| Crystal | Space group | System | Theory | Result |
|---|---|---|---|---|
| IrPdCuAl | #216 | uniaxial strain ∥ [110]: +1% | DFT (r2SCAN) | lowest optical phonon at the zone centre (negative if imaginary) 152.3 cm⁻¹ |
| CaMg6La | P-6m2 | - | MACE-MPA-0 (machine-learned potential) | lowest optical phonon at the zone centre (negative if imaginary) 48.27 cm⁻¹ |
| Ti2S2SeTe | #156 | in the Hf2S2SeTe lattice | r2SCAN+D3(BJ) | lowest optical phonon at the zone centre (negative if imaginary) -59.12 cm⁻¹ |
| Sc2ZnSb | Amm2 | - | DFT (PBEsol) | lowest optical phonon at the zone centre (negative if imaginary) 80.58 cm⁻¹; electron-phonon coupling constant λ 0.298; electrons' mean free path at 300 K 4.928 nm |
| C4HClN2S2 | #14 | at 0.5 gigapascals | PET-OMat-S+D3(BJ) (machine-learned potential) | lowest optical phonon at the zone centre (negative if imaginary) 28.51 cm⁻¹ |
| Ge2S3Se | #164 | - | r2SCAN+D3(BJ) | lowest optical phonon at the zone centre (negative if imaginary) 99.43 cm⁻¹ |
| K2YBiTe4 | P2/m | - | PET-OMat-S (machine-learned potential) | lowest optical phonon at the zone centre (negative if imaginary) 38.61 cm⁻¹ |
| AgInTe2 | #160 | - | hybrid DFT (HSE06) | lowest optical phonon at the zone centre (negative if imaginary) 27.70 cm⁻¹ |
| Zr3CN2 | #8 | - | DFT (PBEsol) | lowest optical phonon at the zone centre (negative if imaginary) 121.0 cm⁻¹; electron-phonon coupling constant λ 0.813; electrons' mean free path at 300 K 2.145 nm |
| IrPdCuGa | #216 | biaxially strained by -1% in the (001) plane | rev-vdW-DF2 | lowest optical phonon at the zone centre (negative if imaginary) 133.5 cm⁻¹ |
| Ru2GeGa | P4/mmm | - | PET-OMat-S (machine-learned potential) | lowest optical phonon at the zone centre (negative if imaginary) 57.51 cm⁻¹ |
| RhPt2Al2 | #164 | - | DFT (PBEsol) | lowest optical phonon at the zone centre (negative if imaginary) 114.1 cm⁻¹ |
| BaPdCuGa | #160 | - | DFT (PBEsol) | lowest optical phonon at the zone centre (negative if imaginary) 48.18 cm⁻¹ |
| NiCuTe | #216 | at 5 gigapascals | SevenNet-l3i5 (machine-learned potential) | lowest optical phonon at the zone centre (negative if imaginary) 111.6 cm⁻¹ |
| Sr3Ga3Ge2SbO14 | #150 | under biaxial strain of +3% in the (0001) plane, other dimensions fixed | DFT (r2SCAN) | lowest optical phonon at the zone centre (negative if imaginary) 37.54 cm⁻¹; mean electronic relative permittivity 3.225; long-wavelength refractive index (mean over directions) 1.796; birefringence (extraordinary less ordinary index) 0.009 |
| Ag2AlGaSe2Te2 | #5 | - | DFT (r2SCAN) | lowest optical phonon at the zone centre (negative if imaginary) 24.20 cm⁻¹ |
| CaZrBi2 | #166 | uniaxial strain ∥ [1-100]: -1.2% | DFT (PBEsol) | lowest optical phonon at the zone centre (negative if imaginary) 86.18 cm⁻¹ |
| GeSn5N8 | #216 | - | PET-OMAD-S (machine-learned potential) | lowest optical phonon at the zone centre (negative if imaginary) 94.52 cm⁻¹ |
| BaScPd2Ga2 | P-3m1 | - | PET-MAD-S 1.6 (machine-learned potential) | lowest optical phonon at the zone centre (negative if imaginary) 57.69 cm⁻¹ |
| Ru3Zn | #123 | in the Co3Zn lattice | DFT (r2SCAN) | lowest optical phonon at the zone centre (negative if imaginary) 188.3 cm⁻¹ |
| Zn2GeO4 | #65 | in the Zn2SnO4 lattice | MACE-MPA-0 (machine-learned potential) | lowest optical phonon at the zone centre (negative if imaginary) -102.1 cm⁻¹ |
| ScIr3 | Pm-3m | on the lattice of TiIr3 | HSEsol | lowest optical phonon at the zone centre (negative if imaginary) 153.2 cm⁻¹ |
| MoPdNi2Ge2 | #99 | uniaxial strain ∥ [001]: -0.5% | SevenNet-l3i5 (machine-learned potential) | lowest optical phonon at the zone centre (negative if imaginary) 80.40 cm⁻¹ |
| TaIr | #63 | - | MACE-MPA-0 (machine-learned potential) | lowest optical phonon at the zone centre (negative if imaginary) 74.83 cm⁻¹ |